Computed values

We ran r2SCAN with HSE06 band edges on a N-site vacancy in baddeleyite-type niobium oxynitride (space group P2₁/c) (remark: further charges may be stable) and found that its ZPL (h⁺ capture at q = +1) is 1.46 eV, its relaxation energy E_rel (hole capture, initial charge +1) is 0.40 eV, its average phonon energy ⟨ħω⟩ for hole trapping at a defect of charge +1 is 58 meV, its lower limit of the Huang-Rhys parameter for hole capture at q = +1 is 6.9, its ΔE_b (classical, nonradiative hole capture, q = +1) is 0.69 eV and its luminescence peak if a centre of charge +1 captures a hole radiatively is 1.06 eV.
When a Na-site vacancy in KNaNdTaO₅ (space group P4/nmm) is calculated with r2SCAN with HSE06 band edges, the 0–0 transition energy for electron capture starting from charge state 0 is 3.81 eV, the reorganization energy for electron capture by the q = 0 defect is 1.77 eV, the average phonon energy ⟨ħω⟩ for electron trapping at a defect of charge 0 is 49 meV, the lower bound on the Huang–Rhys factor S for electron capture in charge state 0 is 36.3, the classical barrier height E_b for radiationless electron capture at defect charge 0 is 0.59 eV and the luminescence peak if a centre of charge 0 captures an electron radiatively is 2.04 eV.
When a Si antisite on the Mg site in ringwoodite (magnesium orthosilicate) is calculated with r2SCAN with HSE06 band edges, the ZPL (h⁺ capture at q = 0) is 4.74 eV, the relaxation energy E_rel (hole capture, initial charge 0) is 1.76 eV, the average phonon energy ⟨ħω⟩ for hole trapping at a defect of charge 0 is 78 meV, the lower limit of the Huang-Rhys parameter for hole capture at q = 0 is 22.6, the ΔE_b (classical, nonradiative hole capture, q = 0) is 1.26 eV and the luminescence peak if a centre of charge 0 captures a hole radiatively is 2.98 eV.
We ran r2SCAN+rVV10 with HSE06 band edges on P vacancy in P2S7 (space group P21/c) (site 4e at 0.34 0.71 0.82) (remark: From another starting structure this defect rearranged the whole cell, so a lower form exists, its energies are upper limits, and its levels may be wrong) and found that its ZPL (h⁺ capture at q = -1) is 1.53 eV, its relaxation energy E_rel (hole capture, initial charge -1) is 0.52 eV, its average phonon energy ⟨ħω⟩ for hole trapping at a defect of charge -1 is 30 meV, its ΔE_b (classical, nonradiative hole capture, q = -1) is 0.50 eV, its luminescence peak if a centre of charge -1 captures a hole radiatively is 1.01 eV and its free-to-bound emission linewidth at room temperature (hole capture in charge state -1) is 0.41 eV.
When F vacancy in Ba3HfF10 (space group Cmcm) (site 8f at 0 0.4 0.04) is calculated with r2SCAN with HSE06 band edges, the ZPL (h⁺ capture at q = 0) is 7.54 eV, the relaxation energy E_rel (hole capture, initial charge 0) is 1.99 eV, the average phonon energy ⟨ħω⟩ for hole trapping at a defect of charge 0 is 38 meV, the lower limit of the Huang-Rhys parameter for hole capture at q = 0 is 53.2, the ΔE_b (classical, nonradiative hole capture, q = 0) is 3.85 eV and the luminescence peak if a centre of charge 0 captures a hole radiatively is 5.54 eV.
When a H interstitial in Ca₂P₂S₆ (space group P2₁/c) is calculated with r2SCAN with HSE06 band edges (remark: further charges may be stable), the 0–0 transition energy for electron capture starting from charge state 0 is 2.20 eV, the reorganization energy for electron capture by the q = 0 defect is 1.50 eV, the luminescence peak if a centre of charge 0 captures an electron radiatively is 0.70 eV and the 300 K emission peak width (FWHM) for capture of a CBM electron by the 0 charge state is 0.68 eV.
We ran r2SCAN+rVV10 with HSE06 band edges on a Ba-site vacancy in Ba₄In₂Te₂Se₅ (space group P4/mbm) (4g site at (0.15, 0.66, 0)) (remark: further charges may be stable) and found that its 0–0 transition energy for electron capture starting from charge state -1 is 1.72 eV, its reorganization energy for electron capture by the q = -1 defect is 0.29 eV, its average phonon energy ⟨ħω⟩ for electron trapping at a defect of charge -1 is 16 meV, its lower bound on the Huang–Rhys factor S for electron capture in charge state -1 is 18.0, its classical barrier height E_b for radiationless electron capture at defect charge -1 is 1.78 eV and its luminescence peak if a centre of charge -1 captures an electron radiatively is 1.43 eV.
When Cr replacing Ga in Ga₃AlSb₄ (space group P4̄3m) is calculated with r2SCAN+rVV10 with HSE06 band edges, the 0–0 transition energy for electron capture starting from charge state 0 is 0.73 eV, the reorganization energy for electron capture by the q = 0 defect is 0.11 eV, the average phonon energy ⟨ħω⟩ for electron trapping at a defect of charge 0 is 18 meV, the lower bound on the Huang–Rhys factor S for electron capture in charge state 0 is 6.1, the classical barrier height E_b for radiationless electron capture at defect charge 0 is 0.89 eV and the luminescence peak if a centre of charge 0 captures an electron radiatively is 0.62 eV.
When a Sc-site vacancy in ScAlN₂ (space group Pmc2₁) is calculated with r2SCAN with HSE06 band edges, the 0–0 transition energy for electron capture starting from charge state -2 is 2.16 eV, the reorganization energy for electron capture by the q = -2 defect is 0.47 eV, the average phonon energy ⟨ħω⟩ for electron trapping at a defect of charge -2 is 73 meV, the lower bound on the Huang–Rhys factor S for electron capture in charge state -2 is 6.5, the classical barrier height E_b for radiationless electron capture at defect charge -2 is 1.51 eV and the luminescence peak if a centre of charge -2 captures an electron radiatively is 1.69 eV.
We ran r2SCAN+rVV10 with HSE06 band edges on P replacing Si in stannite Cu₂CdSiTe₄ and found that its 0–0 transition energy for electron capture starting from charge state +1 is 0.67 eV, its reorganization energy for electron capture by the q = +1 defect is 0.12 eV, its average phonon energy ⟨ħω⟩ for electron trapping at a defect of charge +1 is 17 meV, its lower bound on the Huang–Rhys factor S for electron capture in charge state +1 is 7.0, its classical barrier height E_b for radiationless electron capture at defect charge +1 is 0.64 eV and its luminescence peak if a centre of charge +1 captures an electron radiatively is 0.55 eV.
We ran r2SCAN with HSE06 band edges on W replacing At in GeAt₄O₁₂ (space group P1̄) (Wyck. 2i, x/a = 0.49, y/b = 0.78, z/c = 0.73) and found that its ZPL (h⁺ capture at q = -1) is 1.87 eV, its relaxation energy E_rel (hole capture, initial charge -1) is 0.82 eV, its average phonon energy ⟨ħω⟩ for hole trapping at a defect of charge -1 is 47 meV, its lower limit of the Huang-Rhys parameter for hole capture at q = -1 is 17.5, its ΔE_b (classical, nonradiative hole capture, q = -1) is 0.34 eV and its luminescence peak if a centre of charge -1 captures a hole radiatively is 1.05 eV.
When Cu replacing Y in YAG (YAG) (space group Ia3̄d) is calculated with DD-RSH-CAM, the ZPL (h⁺ capture at q = -2) is 5.98 eV, the relaxation energy E_rel (hole capture, initial charge -2) is 1.34 eV, the average phonon energy ⟨ħω⟩ for hole trapping at a defect of charge -2 is 64 meV, the ΔE_b (classical, nonradiative hole capture, q = -2) is 4.01 eV, the luminescence peak if a centre of charge -2 captures a hole radiatively is 4.64 eV and the free-to-bound emission linewidth at room temperature (hole capture in charge state -2) is 0.75 eV.